Calculated properties

Within r2SCAN meta-GGA, orthorhombic PdCuO2 in Pmna, orthorhombic is found to have a density of 7.25 g/cm³ and a cohesive energy of 4.13 eV per atom.
CsGdS2 in P63/mmc was studied in DFT (PBE), where its density equals 4.89 g/cm³, its formation energy ΔEcp relative to the most competing phases equals -155 meV per atom and its cohesive energy equals 4.48 eV per atom.
Within r2SCAN meta-GGA, cubic Co4Mn3Si in Im-3m, cubic is found to have a density of 7.95 g/cm³, a cohesive energy of 4.44 eV per atom and a density of states at the Fermi energy of 0.43 per eV per atom.
tetragonal NiMnGe in P4/nmm, tetragonal was studied in r2SCAN+rVV10, where its density equals 7.83 g/cm³, its cohesive energy equals 4.45 eV per atom and its density of states at the Fermi energy equals 0.27 per eV per atom.
trigonal Sn2ZnCo in P-3m1, trigonal was studied in r2SCAN meta-GGA, where its density equals 8.01 g/cm³, its formation energy ΔEcp relative to the most competing phases equals 71 meV per atom, its cohesive energy equals 3.13 eV per atom and its density of states at the Fermi energy equals 0.52 per eV per atom.
Within r2SCAN+rVV10, trigonal Be4Eu3Si2As2 in P-3m1, trigonal is found to have a density of 5.59 g/cm³, a formation energy ΔEcp relative to the most competing phases of 81 meV per atom, a cohesive energy of 4.11 eV per atom and a density of states at the Fermi energy of 0.51 per eV per atom.
Within DFT (PBE), Sc6FeSb2 in P-62m is found to have a density of 4.78 g/cm³, a formation energy ΔEcp relative to the most competing phases of -12 meV per atom, a cohesive energy of 4.47 eV per atom and a density of states at the Fermi energy of 1.03 per eV per atom.
CrB-type AlHf was studied in r2SCAN meta-GGA, where its density equals 9.09 g/cm³, its formation energy ΔEcp relative to the most competing phases equals 12 meV per atom, its cohesive energy equals 5.43 eV per atom and its density of states at the Fermi energy equals 0.51 per eV per atom. In experiments on it, the density is 9.042 g/cm³ (X-ray).
Within r2SCAN meta-GGA, LiNiSb2 in P-3m1 is found to have a density of 6.40 g/cm³, a formation energy ΔEcp relative to the most competing phases of 6 meV per atom, a cohesive energy of 3.21 eV per atom and a density of states at the Fermi energy of 0.25 per eV per atom.
Within r2SCAN meta-GGA, orthorhombic CoCs4O2Te in Cmmm, orthorhombic is found to have a density of 3.54 g/cm³ and a cohesive energy of 3.18 eV per atom.
orthorhombic lanthanum titanium trioxide in Imma, orthorhombic was studied in r2SCAN meta-GGA, where its density equals 6.31 g/cm³, its cohesive energy equals 6.94 eV per atom and its density of states at the Fermi energy equals 0.361 per eV per atom.
Within r2SCAN meta-GGA, rhombohedral HfMgN2 in R-3m, rhombohedral is found to have a density of 8.54 g/cm³, a formation energy ΔEcp relative to the most competing phases of 13 meV per atom and a cohesive energy of 6.08 eV per atom.
triclinic Li4TeO5 in P-1, triclinic was studied in DFT (PBE), where its density equals 4.09 g/cm³, its formation energy ΔEcp relative to the most competing phases equals -31 meV per atom and its cohesive energy equals 4.18 eV per atom.
Within HSE06+D3, cubic PdCsBr3 in Pm-3m, cubic is found to have a density of 5.73 g/cm³.
tetragonal AuPt2CaGe in P4/nmm, tetragonal was studied in DFT (PBE), where its density equals 11.89 g/cm³, its formation energy ΔEcp relative to the most competing phases equals 46 meV per atom, its cohesive energy equals 4.60 eV per atom and its density of states at the Fermi energy equals 0.46 per eV per atom.
tetragonal TiLaRbO4 in P4/nmm, tetragonal was studied in r2SCAN meta-GGA, where its density equals 5.38 g/cm³, its formation energy ΔEcp relative to the most competing phases equals -8 meV per atom and its cohesive energy equals 6.19 eV per atom.
rhombohedral dysprosium orthoaluminate in R-3c, rhombohedral was studied in r2SCAN meta-GGA, where its density equals 7.85 g/cm³ and its formation energy ΔEcp relative to the most competing phases equals 25 meV per atom. As measured, DyAlO3 (perovskite, Pnma) has a density of 7.702 g/cm³ (from unit-cell volume).
Within DFT (PBEsol), 1T-vanadium(IV) telluride is found to have a density of 7.11 g/cm³ and a density of states at the Fermi energy of 0.78 per eV per atom.
Within r2SCAN+rVV10, rhombohedral InLuSe2 in R-3m, rhombohedral is found to have a density of 6.91 g/cm³, a formation energy ΔEcp relative to the most competing phases of 38 meV per atom and a cohesive energy of 4.59 eV per atom.
Within r2SCAN meta-GGA, tetragonal Ir5Mg2B2As in P4/mbm, tetragonal is found to have a density of 14.05 g/cm³, a formation energy ΔEcp relative to the most competing phases of 22 meV per atom, a cohesive energy of 5.89 eV per atom and a density of states at the Fermi energy of 0.27 per eV per atom.
Within r2SCAN+rVV10, tetragonal PtZrLi2Sb2 in P-4m2, tetragonal is found to have a density of 7.14 g/cm³, a cohesive energy of 4.20 eV per atom and a density of states at the Fermi energy of 0.09 per eV per atom.
Within r2SCAN+rVV10, orthorhombic CrClF in Pmmn, orthorhombic is found to have a density of 3.25 g/cm³, a formation energy ΔEcp relative to the most competing phases of 153 meV per atom and a cohesive energy of 3.95 eV per atom.
Cs2Tl2SI2 in I4/mmm was studied in r2SCAN+rVV10, where its density equals 4.80 g/cm³, its formation energy ΔEcp relative to the most competing phases equals 233 meV per atom and its cohesive energy equals 2.73 eV per atom.
Within r2SCAN meta-GGA, cubic TlPd in Pm-3m, cubic is found to have a density of 13.54 g/cm³, a cohesive energy of 3.24 eV per atom and a density of states at the Fermi energy of 0.30 per eV per atom.
Within r2SCAN meta-GGA, monoclinic PbK2GeI6 in Pc, monoclinic is found to have a density of 4.35 g/cm³, a formation energy ΔEcp relative to the most competing phases of 10 meV per atom and a cohesive energy of 2.59 eV per atom.
Within r2SCAN+rVV10, trigonal lithium hexafluoroplumbate(IV) in P-31m, trigonal is found to have a density of 5.02 g/cm³, a formation energy ΔEcp relative to the most competing phases of 115 meV per atom and a cohesive energy of 3.85 eV per atom.
Within r2SCAN meta-GGA, rhombohedral silver aluminium diselenide in R-3m, rhombohedral is found to have a density of 6.06 g/cm³ and a cohesive energy of 3.50 eV per atom. Experiment gives AgAlSe2 (chalcopyrite, I-42d) a density of 5.07 g/cm³ (X-ray).
Within r2SCAN meta-GGA, cubic TcBa2NaO6 in Fm-3m, cubic is found to have a density of 5.77 g/cm³, a formation energy ΔEcp relative to the most competing phases of -83 meV per atom and a cohesive energy of 5.20 eV per atom.
Within r2SCAN meta-GGA, rhombohedral MgTiB2O6 in R-3, rhombohedral is found to have a density of 3.46 g/cm³, a formation energy ΔEcp relative to the most competing phases of 6 meV per atom and a cohesive energy of 6.50 eV per atom.
Within r2SCAN+rVV10, VOF in P213 is found to have a density of 4.87 g/cm³, a formation energy ΔEcp relative to the most competing phases of 93 meV per atom and a cohesive energy of 5.80 eV per atom. Experiment gives VOF (rutile, P42/mnm) a density of 4.41 g/cm³ (X-ray density, X-ray cell).
Within r2SCAN+rVV10, monoclinic Cu3BiTl2Se4 in P21/m, monoclinic is found to have a density of 7.98 g/cm³, a formation energy ΔEcp relative to the most competing phases of 50 meV per atom and a cohesive energy of 3.35 eV per atom.
alpha″-Fe8N was studied in r2SCAN meta-GGA, where its density equals 7.58 g/cm³, its formation energy ΔEcp relative to the most competing phases equals -27 meV per atom, its cohesive energy equals 4.74 eV per atom and its density of states at the Fermi energy equals 0.36 per eV per atom. Experimentally, Fe8N (I4/mmm) has a density of 7.41 g/cm³ (α'').